| Formula | Symmetry | System | Method | Remark | Effective mass of electrons [m_0] | lab value |
|---|---|---|---|---|---|---|
| RbMgAuS2 | Cmme | - | r²SCAN+rVV10 | - | 0.44 | - |
| Nd3Si2O8Cl | C2/c | - | r²SCAN | - | 1.10 | - |
| KBaCuBr4 | P21/m | - | r²SCAN+rVV10 | - | 0.38 | - |
| rhombohedral Mg<sub>3</sub>S<sub>2</sub>Se | R3m | - | HSE12s | - | 0.25 | - |
| monoclinic SnU<sub>2</sub>Rb<sub>2</sub>Te<sub>6</sub> | C2/m | - | r²SCAN+rVV10 | - | 3.10 | - |
| monoclinic Lu<sub>3</sub>YC<sub>2</sub>F<sub>4</sub> | Cm | - | r²SCAN+D3(BJ) | doubtful | 0.54 | - |
| triclinic C<sub>6</sub>Al<sub>2</sub>Cl<sub>10</sub>N<sub>2</sub>S<sub>4</sub> | P-1 | at 1 gigapascals | r²SCAN+D3(BJ) | doubtful | 1.89 | - |
| BaCuZn2F8 | P-1 | - | r²SCAN | - | 38.00 | - |
| trigonal CdLi<sub>2</sub>STe | P3m1 | ε<sub>biax</sub> = +4.5% in the (0001) plane | WC | - | 0.14 | - |
| monoclinic AgKCsBr<sub>3</sub> | P2<sub>1</sub>/m | - | r²SCAN+rVV10 | - | 0.59 | - |
| triclinic Cu<sub>2</sub>TeI<sub>5</sub>Br | P1 | - | r²SCAN+D3(BJ) | - | 0.52 | - |
| monoclinic BeP<sub>2</sub> | P2<sub>1</sub>/c | - | mBJ | doubtful | 0.51 | - |
| orthorhombic Ti<sub>2</sub>O<sub>3</sub>F | Pnnm | - | r²SCAN+U | - | 1.40 | - |
| monoclinic MgTlRbCl<sub>4</sub> | P2<sub>1</sub>/m | - | r²SCAN+rVV10 | - | 0.80 | - |
| tetragonal PH<sub>4</sub>Cl | P4/nmm | - | r²SCAN+rVV10 | - | 0.51 | - |
| TeO3 | R-3c | -0.8% uniaxial strain along [0001] | r²SCAN | - | 0.53 | - |
| orthorhombic Ta<sub>4</sub>FeCoO<sub>12</sub> | Cmmm | - | r²SCAN+U | - | 2.00 | - |
| rhombohedral ScSiO | R-3m | - | r²SCAN | - | 0.79 | - |
| hexagonal ScTlTe<sub>2</sub> | P6<sub>3</sub>/mmc | - | r²SCAN+rVV10 | - | 0.78 | - |
| monoclinic C<sub>14</sub>H<sub>14</sub>O<sub>4</sub> | P2<sub>1</sub> | - | r²SCAN+rVV10 | - | 13.00 | - |
| tetragonal Cu<sub>2</sub>LuTmO<sub>2</sub>Se<sub>2</sub> | P4mm | - | r²SCAN | - | 0.25 | - |
| orthorhombic Lu<sub>2</sub>O<sub>3</sub> | Cmcm | - | GGA-PBEsol | - | 0.63 | - |
| InTe | C2/m | - | r²SCAN+rVV10 | - | 0.13 | InTe (tetragonal, I4/mcm): electron mass 0.09 m_e |
| LiTaSe3 | Pnma | - | r²SCAN | doubtful: the gap is so narrow that the bands may be inverted | 0.54 | - |
| hexagonal Zn<sub>2</sub>CuCa<sub>2</sub>P<sub>3</sub> | P6<sub>3</sub>/mmc | - | r²SCAN | - | 0.54 | - |
| monoclinic MnZnAs<sub>2</sub>O<sub>7</sub> | P2<sub>1</sub>/c | - | r²SCAN+U | - | 0.36 | - |
| mixed-valence perovskite AuCsBr3 | - | - | r²SCAN+rVV10 | - | 0.18 | - |
| orthorhombic TiAg<sub>8</sub>S<sub>6</sub> | Pna2<sub>1</sub> | - | r²SCAN | - | 0.29 | - |
| orthorhombic Al<sub>2</sub>MgSe<sub>4</sub> | Aem2 | - | TPSS | - | 0.29 | - |
| SrCuF6 | P-1 | - | r²SCAN | - | 5.20 | - |
| trigonal VTi<sub>2</sub>Ba<sub>3</sub>O<sub>8</sub> | P-3m1 | - | r²SCAN+U | - | 4.20 | - |
| monoclinic CdC<sub>2</sub>N<sub>2</sub>S<sub>2</sub> | C2/c | - | GGA-PBEsol | - | 1.19 | - |